First-principles data

According to r2SCAN, MnNi2Ir6 intermetallic (P-1) has an energy above the convex hull of 43 meV/atom, a cohesive energy (E_coh) of 6.22 eV per atom, an electronic DOS g(E_F) of 0.88 per eV per atom, a Sommerfeld parameter γ from the bare DOS at E_F of 18.63 mJ/(mol K²), a volumetric mass density of 18.31 g/cm³ and a DFT+SOC formation energy of -0.091 eV per atom.
At the r2SCAN level, MgIrAuIn (P4mm) shows an energy above the convex hull of 78 meV/atom, a cohesive energy (E_coh) of 4.00 eV per atom, an electronic DOS g(E_F) of 0.26 per eV per atom, a Sommerfeld parameter γ from the bare DOS at E_F of 2.48 mJ/(mol K²), a volumetric mass density of 12.79 g/cm³ and a DFT+SOC formation energy of -0.324 eV per atom.
At the r2SCAN+rVV10 level, calcium zinc antimonide (Ca3Zn2Sb4) (C2/m) shows an energy above the convex hull of 22 meV/atom, a cohesive energy (E_coh) of 3.15 eV per atom, an electronic DOS g(E_F) of 0.16 per eV per atom, a Sommerfeld parameter γ from the bare DOS at E_F of 3.33 mJ/(mol K²), a volumetric mass density of 5.13 g/cm³ and a DFT+SOC formation energy of -0.797 eV per atom.
At the r2SCAN level, nickel aluminum silicide (Ni4AlSi) (Pmc21) shows an energy above the convex hull of 0.0 meV/atom, a cohesive energy (E_coh) of 5.01 eV per atom, an electronic DOS g(E_F) of 0.34 per eV per atom, a Sommerfeld parameter γ from the bare DOS at E_F of 4.86 mJ/(mol K²) and a volumetric mass density of 7.36 g/cm³.